Calculated properties

TiAg2 in #129; DFT-PBEsol; cell volume (Z = 2): 99.76 Å³
Cs2BiOF5 in #107; DFT-PBEsol; unit cell volume: 405.2 Å³; number of atoms in the cell: 18
Ti3Mn2Ga in #123; DFT-r2SCAN; volume of the conventional unit cell: 83.40 Å³; number of formula units Z: 1
Si2GeSn in #42; DFT-r2SCAN; conventional cell volume: 406.9 Å³; number of atoms in the cell: 16
La4CuZn in #123; DFT-HSE06; volume of the conventional unit cell (Z = 1): 184.7 Å³
InB3AsSb3 in #25; PET-MAD-S 1.6 (machine-learned potential); unit cell volume: 170.6 Å³; number of atoms in the cell: 8
Mg6Zn3HgS2Te8 in #8; DFT-HSE06; unit cell volume: 1213 Å³; number of formula units Z: 2
Rb3NaSc2Cl9 in #164; r2SCAN+rVV10; volume of the conventional unit cell (Z = 1): 403.6 Å³
MgV2O6 in #12; DFT-r2SCAN; unit cell volume (18 atoms): 233.3 Å³
Cs3LuH6 in #12; DFT-HSE06; unit-cell volume (20 atoms): 495.2 Å³; volume per atom: 24.76 Å³
La2Al4Sn3Si in #38; DFT-PBEsol; volume of the conventional unit cell: 461.0 Å³; number of atoms in the cell: 20
TiVO4 in Amm2; r2SCAN+U; unit cell volume (12 atoms): 122.6 Å³
RbAu3O2 in P-3m1; MACE-MPA-0 (machine-learned potential); unit cell volume: 166.8 Å³; number of atoms in the cell: 6; volume per atom: 27.80 Å³
NbMo3Se5Te3 in P3m1; rVV10; volume of the unit cell: 283.3 Å³; number of formula units Z: 1
YGaSnSi in #123; DFT-r2SCAN; unit cell volume: 169.2 Å³; number of atoms in the cell: 8
CaZrN2 in #166; DFT-r2SCAN; unit cell volume (hexagonal axes): 160.0 Å³; number of formula units Z: 3; volume per atom: 13.33 Å³
Hf2FeCo in Fm-3m; DFT-r2SCAN; conventional cell volume: 250.9 Å³; number of formula units Z: 4; volume per atom: 15.68 Å³
LiBa4Bi3O12 in Im-3m; SevenNet-0 (machine-learned potential); unit cell volume (Z = 2): 643.9 Å³
AgInTe2 in #38; DFT-PBEsol; unit cell volume (Z = 8): 1062 Å³
Ti3CrB4 in #6; DFT-r2SCAN; cell volume V (Z = 1): 79.52 Å³; volume per atom: 9.940 Å³
PtNi8CuSn2 in #156; r2SCAN+rVV10; conventional cell volume: 147.7 Å³; number of formula units Z: 1
CsInBr2Cl in #139; r2SCAN+rVV10; unit-cell volume (20 atoms): 709.4 Å³; volume per atom: 35.47 Å³
Pt3SSe5 in #157; rev-vdW-DF2; unit-cell volume: 182.9 Å³; number of atoms in the cell: 9; volume per atom: 20.32 Å³
HfZrSe4 in #119; DFT-PBEsol; unit cell volume: 304.9 Å³; number of formula units Z: 2
FeGe2SeTe2 in #156; MACE-MPA-0 (machine-learned potential) (remark: not the ground state); unit cell volume (Z = 1): 141.2 Å³
EuAlGe in P-6m2; MACE-MPA-0 (machine-learned potential); conventional cell volume: 70.71 Å³; number of atoms in the cell: 3
ZnCdPbO3 in #99; rev-vdW-DF2; cell volume: 196.7 Å³; number of atoms in the cell: 12
HfZrPt4Ni2 in I4/mmm; PET-OMat-S (machine-learned potential); conventional cell volume: 246.0 Å³; number of formula units Z: 2
Ba3MgO4 in Pmmm; rigid-ion Morse (force field); cell volume: 145.2 Å³; number of formula units Z: 1
MgPt6Si in #123; HSE03+SOC; unit cell volume (Z = 1): 117.7 Å³
K2TaNbO6 in Amm2; revPBE; unit cell volume (20 atoms): 420.2 Å³
hexagonal GeO2; rigid-ion Morse (force field); unit cell volume (9 atoms): 149.6 Å³; volume per atom: 16.62 Å³